First-principles data

Al<sub>3</sub>NaCs<sub>2</sub>F<sub>12</sub> [R-3m], free holes by r2SCAN + spin-orbit coupling (remark: The holes are so heavy that they may hop rather than move in bands, which the calculation assumes) -> thermopower S with 1e+18 carriers/cm³ at 300 K 827 μV K⁻¹, thermopower S with 1e+19 carriers/cm³ at 300 K 628 μV K⁻¹, thermopower S with 1e+20 carriers/cm³ at 300 K 430 μV K⁻¹, thermopower S with 1e+21 carriers/cm³ at 300 K 230 μV K⁻¹